| Compound | Symmetry | Case | Functional | Result |
|---|---|---|---|---|
| K3SbO4 | P2/c | (021) surface | r2SCAN | specific surface energy 0.4 J/m2 |
| Zn3ScAlO6 | R3m | T/K = 600 | r2SCAN | Λ_median of heat-carrying phonons 25 nm; median vg of heat-carrying phonons 3.2 km/s; median relaxation time of heat-carrying phonons 8.2 ps |